Computed values

Task: estimate the r2SCAN result for Tl3Cu3V2S8 (C2).
Answer: m_e* 5.90 m0

Q: What does r2SCAN give for Mg3Ni2Si (Fd-3m)?
A: The mean Bader charge on magnesium atoms is 1.47 e, the mean Bader charge on nickel atoms is -1.91 e and the mean Bader charge on silicon atoms is -0.58 e.

Q: What does PBEsol give for MgIn2Te4 (P-42m)?
A: The lowest zone-center optical phonon frequency (negative if imaginary) is 39.44 cm⁻¹.

Q: What does r2SCAN+rVV10 give for CdC2O4·3H2O (P-1, No. 2)?
A: The bulk modulus K is 32 GPa.

Task: estimate the HSE06 + SOC result for the In0.1875Al0.5Ga0.3125N/GaN interface, pseudomorphic on In0.1875Al0.8125N(0001) (remark: this method failed a lab check: barrier for holes).
Answer: barrier height for holes going from In0.1875Al0.5Ga0.3125N to GaN -0.130 eV

Task: estimate the HSE06 result for SnPbRb2O4 (Pmn2_1, No. 31).
Answer: calculated direct band gap 3.70 eV, calculated E_g^SOC 3.53 eV and calculated direct band gap with SOC 3.53 eV

Q: What does r2SCAN+U give for YbV(AsO4)2 (C2/m)?
A: The average QTAIM atomic volume of Yb is 13.1 Å^3, the average QTAIM atomic volume of V is 7.7 Å^3, the average QTAIM atomic volume of As is 7.7 Å^3 and the average QTAIM atomic volume of O is 14.5 Å^3.

Task: estimate the r2SCAN+rVV10 result for the tetragonal zirconia-structured HfO2(101)/CuAu(101) interface.
Answer: interlayer distance at the interface 1.99 Å

Task: estimate the r2SCAN+rVV10 result for K2UZr2Te6 (C2/m).
Answer: net spin moment 0.00 μ_B/atom

Task: estimate the PBEsol result for Al(Ga) in GaPtV6 (Pm-3, No. 200) (1 in 4).
Answer: substitution energy E_sub 0.19 eV

Task: estimate the r2SCAN result for Ca2Fe2Si2C (C2/m) (remark: The state that began with all its spins parallel has lost its moments, and lies 14 meV per spin above this order in r2SCAN, which is far less than parallel spins do in the model. So its spins don't follow the model, and none of these values can be relied on).
Answer: site-averaged Fe spin moment (incl. induced contributions) 1.01 μ_B

Task: estimate the r2SCAN result for Sc6MnAl2 (P-62m).
Answer: net spin moment 0.12 μ_B/atom

Task: estimate the r2SCAN result for Fe5Ni3 (Cmmm).
Answer: ΔH_f -0.05 eV per atom

Q: What does PBE0 give for Dy4CaRaO8 (Pmc2_1, No. 26) (remark: 4f levels left out)?
A: The calculated band gap E_g is 5.78 eV.

Task: estimate the RPA result for B1 hafnium mononitride (on the r2SCAN structure).
Answer: ΔH_f -1.77 eV per atom
Measurements on HfN (Fm-3m) find a formation enthalpy of -369.2 kJ/mol (298.15 K).

Q: What does BEEF-vdW give for In6NP4As (P3m1, No. 156)?
A: The lowest zone-center optical phonon frequency (negative if imaginary) is 33.42 cm⁻¹.

Task: estimate the r2SCAN+U+rVV10 result for SnMnCl4 (Pmn2_1, No. 31).
Answer: mean atomic volume 26.2 Å³/atom

Q: What does r2SCAN+U give for Ni7P6O24 (C2/m, No. 12)?
A: The energy above hull (E_hull) is 94 meV/atom and the D_calc is 3.59 g/cm3.

Q: What does r2SCAN give for GaInZnS4 (I-4, No. 82)?
A: The stiffness matrix element C16 is -0.9 GPa.

Task: estimate the r2SCAN result for CuCaP2O7 (P-1, No. 2).
Answer: stiffness matrix element C11 184 GPa, stiffness matrix element C12 88.8 GPa, stiffness matrix element C13 48.5 GPa, stiffness matrix element C22 196 GPa, stiffness matrix element C23 54.1 GPa and stiffness matrix element C33 100 GPa

Task: estimate the r2SCAN result for TaThC2 (R-3m, No. 166).
Answer: ΔH_f -0.48 eV per atom

Q: What does r2SCAN give for In2NiBa8 (C2/m, No. 12)?
A: The D_calc is 4.11 g/cm3.

Task: estimate the r2SCAN result for TaSc4C4I (P6_3/mmc, No. 194).
Answer: net spin moment 0.00 μ_B/atom

Q: What does r2SCAN and r2SCAN+rVV10 give for zirconium tungsten molybdate (P3m1, No. 156)?
A: The highest polar LO phonon frequency is 1039 cm⁻¹.

Q: What does r2SCAN give for BeAg2GeO4 (I-4, No. 82)?
A: The bulk modulus K is 130 GPa.

Task: estimate the r2SCAN result for ordered Cd0.125Zn0.875Se (F-43m, No. 216).
Answer: max. phonon frequency 243 cm⁻¹, zone-center wavenumber ν_LO of the highest longitudinal mode 243 cm⁻¹, average phonon frequency ⟨ω⟩ 149 cm⁻¹, Debye temperature Θ_D based on the mean phonon frequency ⟨ω⟩ 286 K, widest gap in the phonon density of states 0 cm⁻¹ and zero-point energy correction 27.7 meV/atom

Task: estimate the r2SCAN+rVV10 result for Nb4Bi5NaO18 (Cm, No. 8).
Answer: shear modulus 56 GPa and tensile modulus 135 GPa

Q: What does r2SCAN give for HfFe3Co8Ga4 (R-3m)?
A: The net spin moment is 1.03 μ_B/atom.

Q: What does r2SCAN+U give for Fe4GeO8 (R3m, No. 160)?
A: The mean atomic volume is 19.2 Å³/atom.

Task: estimate the r2SCAN result for NpIn2Cl3F3 (Amm2, No. 38).
Answer: net spin moment 0.33 μ_B/atom

Q: What does r2SCAN+rVV10 give for BiGaInCa (Pmmm, No. 47)?
A: The number of electrons in occupied 5s states per In atom is 1.4, the indium 5s band centre (filled states only, Fermi level at zero) is -5.00 eV, the number of electrons in occupied 5p states per In atom is 2.0, the number of electrons in occupied 4s states per Ga atom is 1.6, the gallium 4s band centre (filled states only, Fermi level at zero) is -5.38 eV and the number of electrons in occupied 4p states per Ga atom is 2.0.

Q: What does r2SCAN give for BaAu6Al (P4/mmm)?
A: The electronic density of states N(E_F) with SO coupling is 0.42 per eV per atom.